amorphous Zr69B31
functional: r²SCAN
remark: a learned potential made the glass
dens.: 6.174 g/cm3
average number of nearest neighbors per atom: 11.42
mean bond length: 2.914 angstrom
ΔEf: -0.221 eV atom⁻¹

ilmenite-type cobalt titanate
functional: r2SCAN+rVV10
crystallographic density Dx: 5.09 g/cm3
E_hull (compound itself excluded from the hull): 1 meV per atom
cohesive energy per atom: 6.19 eV atom⁻¹
lab value: density = 5 g/cm³ (rhombohedral, 298 K)

bcc sulfur hexafluoride in Im-3m
functional: rev-vdW-DF2
crystallographic density Dx: 2.40 g/cm3
E_hull (compound itself excluded from the hull): 6 meV per atom
lab value: SF6 (phase not stated): density = 2.51 g/cm³ (solid)

orthorhombic CsAgCuVTe4 in Pna21
functional: r2SCAN+rVV10
crystallographic density Dx: 5.59 g/cm3
E_hull (compound itself excluded from the hull): 32 meV per atom
cohesive energy per atom: 3.39 eV atom⁻¹

tetragonal La2Ir3AuGe4 (lanthanum iridium gold germanide) in P-4m2
functional: r²SCAN
remark: elastically unstable
crystallographic density Dx: 11.6 g/cm3

monoclinic AuGe2S2 in C2/m
functional: r2SCAN+rVV10
remark: elastically unstable
crystallographic density Dx: 6.42 g/cm3

Ti5FeSb2 in I4/mcm
functional: r²SCAN
crystallographic density Dx: 6.43 g/cm3
E_hull (compound itself excluded from the hull): 28 meV per atom
cohesive energy per atom: 4.59 eV atom⁻¹
DOS(EF): 0.92 per eV per atom

amorphous Ta80Al12Nb8 oxide
functional: r2SCAN+rVV10
remark: a learned potential made the glass
mass density ρm: 6.87 g/cm3

triclinic MnNbP2O6 in P1
functional: r2SCAN+U+rVV10
crystallographic density Dx: 4.14 g/cm3
E_hull (compound itself excluded from the hull): 82 meV per atom
DOS(EF): 0.08 per eV per atom

orthorhombic In5AlSb6 (indium aluminum antimonide) in C222
functional: r²SCAN
crystallographic density Dx: 5.394 g/cm3
mean nearest-neighbor separation: 2.775 angstrom
lattice constant a: 6.490 angstrom
unit cell dimension b: 19.46 angstrom
c-axis length: 6.491 angstrom
⟨dNN⟩ (Al site, 4-fold coordination): 2.697 angstrom

orthorhombic Ru-Ni compound Ru7Ni in Pmmm
functional: PBEsol
crystallographic density Dx: 12.18 g/cm3
mean nearest-neighbor separation: 2.621 angstrom
lattice constant a: 2.651 angstrom
unit cell dimension b: 5.273 angstrom
c-axis length: 7.470 angstrom
⟨dNN⟩ (Ru site, 8-fold coordination): 2.639 angstrom

monoclinic Bi2Se3S in Cm
functional: HSE06+D3
crystallographic density Dx: 7.041 g/cm3
mean nearest-neighbor separation: 2.542 angstrom
lattice constant a: 16.54 angstrom
unit cell dimension b: 4.122 angstrom
c-axis length: 12.00 angstrom
∠(a, c) of the conventional cell: 127.6 deg

orthorhombic vanadium oxyhydroxide (VO(OH)) in Cmc21
functional: r2SCAN+rVV10
crystallographic density Dx: 3.84 g/cm3
E_hull (compound itself excluded from the hull): 33 meV per atom
cohesive energy per atom: 5.32 eV atom⁻¹
lab value: VO(OH) (montroseite, Pnma): density = 4 g/cm³

amorphous aluminum boron silicon oxide (B/(Al+B+Si) = 0.33, Si/(Al+B+Si) = 0.33)
functional: r2SCAN+rVV10
remark: a learned potential made the glass
dens.: 2.332 g/cm3
elastic modulus (E): 65.549 GPa
mean number of nearest neighbours around a cation: 3.790
mean bond length: 1.615 angstrom
ΔEf: -2.870 eV atom⁻¹

monoclinic Sr3ZnSi2O8 in C2/c
functional: r²SCAN
crystallographic density Dx: 4.73 g/cm3
E_hull (compound itself excluded from the hull): 32 meV per atom
cohesive energy per atom: 5.81 eV atom⁻¹

cubic V-Fe-Sn compound V6FeSn in Pm-3
functional: r²SCAN
crystallographic density Dx: 7.17 g/cm3

trigonal LiHfSe2 (lithium hafnium selenide) in P-3m1
functional: r²SCAN
crystallographic density Dx: 7.20 g/cm3
E_hull (compound itself excluded from the hull): 13 meV per atom
cohesive energy per atom: 4.72 eV atom⁻¹
DOS(EF): 0.34 per eV per atom

monoclinic RbZr5ON5 in P21/m
functional: r²SCAN
crystallographic density Dx: 6.57 g/cm3
cohesive energy per atom: 6.63 eV atom⁻¹
DOS(EF): 0.096 per eV per atom

monoclinic Ca8Ta16O31 (calcium tantalum oxide) in Cm
functional: r²SCAN
crystallographic density Dx: 8.83 g/cm3
E_hull (compound itself excluded from the hull): 62 meV per atom
cohesive energy per atom: 7.04 eV atom⁻¹

orthorhombic NaPtIr2O6 (sodium platinum iridium oxide) in Cmmm
functional: PBEsol
crystallographic density Dx: 10.12 g/cm3
E_hull (compound itself excluded from the hull): 2 meV per atom
DOS(EF): 0.37 per eV per atom

amorphous SiMgON (31.9 at.% Si, 11.8 at.% Mg, 17.4 at.% O and 38.8 at.% N)
functional: r2SCAN+rVV10
remark: a learned potential made the glass
dens.: 2.919 g/cm3
elastic modulus (E): 182.926 GPa
mean number of nearest neighbours around a cation: 4.229
mean bond length: 1.841 angstrom
ΔEf: -1.642 eV atom⁻¹

rhombohedral Cu4MnSe4 (copper manganese selenide) in R-3m
functional: r²SCAN
crystallographic density Dx: 5.95 g/cm3
E_hull (compound itself excluded from the hull): 78 meV per atom
cohesive energy per atom: 3.50 eV atom⁻¹
DOS(EF): 0.45 per eV per atom

hexagonal CsTi3Te3 (cesium titanium telluride) in P63/m
functional: r2SCAN+rVV10
crystallographic density Dx: 5.07 g/cm3
E_hull (compound itself excluded from the hull): -25 meV per atom
cohesive energy per atom: 4.23 eV atom⁻¹
DOS(EF): 0.30 per eV per atom

monoclinic Ca-Fe-In compound CaFeIn in P2/m
functional: r²SCAN
crystallographic density Dx: 5.09 g/cm3
E_hull (compound itself excluded from the hull): 64 meV per atom
cohesive energy per atom: 3.38 eV atom⁻¹
DOS(EF): 0.45 per eV per atom

monoclinic Sc2SnTe (scandium tin telluride) in C2/m
functional: r²SCAN
crystallographic density Dx: 5.409 g/cm3
mean nearest-neighbor separation: 2.928 angstrom
mean Sn–neighbor distance (6 nearest neighbors): 2.899 angstrom

tetragonal lutetium niobate (LuNbO4) in P4/mmm
functional: r²SCAN
crystallographic density Dx: 8.47 g/cm3
E_hull (compound itself excluded from the hull): 250 meV per atom
cohesive energy per atom: 6.86 eV atom⁻¹

monoclinic Ag2Hg2GeO5 in P21
functional: r2SCAN+rVV10
crystallographic density Dx: 8.45 g/cm3
E_hull (compound itself excluded from the hull): 47 meV per atom
cohesive energy per atom: 3.37 eV atom⁻¹

hexagonal Sc7Hg4B12 (scandium mercury boride) in P-6m2
functional: r²SCAN
crystallographic density Dx: 6.93 g/cm3
cohesive energy per atom: 5.27 eV atom⁻¹
DOS(EF): 0.355 per eV per atom

triclinic K7LiCa8Bi8Cl48 in P1
functional: HSEsol
crystallographic density Dx: 2.88 g/cm3
E_hull (compound itself excluded from the hull): 5 meV per atom

orthorhombic In3AlF6 (indium aluminum fluoride) in Immm
functional: r²SCAN
crystallographic density Dx: 4.53 g/cm3
E_hull (compound itself excluded from the hull): 86 meV per atom
cohesive energy per atom: 4.19 eV atom⁻¹

VMnCoGa in P-43m
functional: r²SCAN
crystallographic density Dx: 7.92 g/cm3
E_hull (compound itself excluded from the hull): 53 meV per atom
cohesive energy per atom: 4.13 eV atom⁻¹
DOS(EF): 0.52 per eV per atom

amorphous Se-Sb (42 at.% Sb, balance Se)
functional: r2SCAN+rVV10
remark: a learned potential made the glass
mass density ρm: 5.23 g/cm3